Calculated properties

Compound	Space group	System	Theory	Remark	Result
NdTe3	Cmcm, #63	-	r2SCAN+rVV10	-	E_exf 22.8 meV Å⁻²; exfoliation energy excluding the vdW contribution 5.69 meV Å⁻²
ZnTaNbO6	Pbcn	-	HSE06, of the electrons alone, at long wavelengths	-	birefringence Δn 0.076; refr. index 2.201
MnCo2Tl3	P4/mmm, #123	-	HISS	-	calculated E_gap 0.00 eV
ScZrNS	R3m, #160	-	DFT-r2SCAN	-	per-atom electron population of the occupied Sc(3d) states 1.7; centre of gravity of the occupied Sc 3d states with respect to the Fermi energy -3.16 eV; per-atom electron population of the occupied Zr(4d) states 2.6; centre of gravity of the occupied Zr 4d states with respect to the Fermi energy -3.86 eV; per-atom electron population of the occupied N(2p) states 4.1; centre of gravity of the occupied N 2p states with respect to the Fermi energy -5.07 eV
Mg2CrTa2O8	P-1, #2	-	r2SCAN+U	-	45 component of the elastic stiffness tensor in Voigt notation 4.2 GPa; 46 component of the elastic stiffness tensor in Voigt notation 3.0 GPa; 56 component of the elastic stiffness tensor in Voigt notation -1.2 GPa
NaTaSe2	P-6m2, #187	-	DFT-r2SCAN	-	a-axis length 3.535 Å; unit-cell edge length c 7.510 Å; calculated density 7.394 g/cm3; nearest-neighbor distance averaged over all atoms 2.700 Å
La2Fe3Al9	C2/c, #15	-	DFT-r2SCAN	-	per-atom electron population of the occupied La(5d) states 2.7; centre of gravity of the occupied La 5d states with respect to the Fermi energy -2.28 eV; per-atom electron population of the occupied La(4f) states 0.2; centre of gravity of the occupied La 4f states with respect to the Fermi energy -1.45 eV; per-atom electron population of the occupied Fe(3d) states 6.9; centre of gravity of the occupied Fe 3d states with respect to the Fermi energy -2.01 eV
Zn2Ga2O5	R3m, #160	-	vdW-DF-cx	-	harmonic average of the effective mass of holes over crystal directions 1.221 m₀
TiRhCu2	P4/mmm, #123	-	DFT-PBEsol	without LO-TO splitting	ω_max(Γ) 260 cm^-1
β-Si3N4	P63/m	vacancy of N next to a vacancy of Si	PBE0	v_Si can rearrange into a lower defect	binding energy of the complex (positive = bound) for V_N^•• + V_Si^× ⇌ (V_N–V_Si)^•• 3.88 eV; binding energy of the complex (positive = bound) for V_N^• + V_Si^× ⇌ (V_N–V_Si)^• 3.55 eV; binding energy of the complex (positive = bound) for V_N^• + V_Si′ ⇌ (V_N–V_Si)^× 3.78 eV; binding energy of the complex (positive = bound) for V_N^• + V_Si′′ ⇌ (V_N–V_Si)′ 4.15 eV; binding energy of the complex (positive = bound) for V_N′ + V_Si′′ ⇌ (V_N–V_Si)′′′ 5.20 eV
hexagonal CdSe(10-10) covered by hexagonal NdGa2(0001)	-	-	r2SCAN+rVV10	-	shortest interatomic distance across the interface 2.96 Å; dipole-induced potential shift at the interface -0.793 eV
NaCdPO4	Pnma	-	DFT-r2SCAN	-	centre of the most intense infrared absorption band 933 cm^-1; integrated molar absorption coefficient of the strongest IR band 920 km/mol; infrared intensity sum 3787 km/mol; highest polar longitudinal optical phonon frequency 1131 cm^-1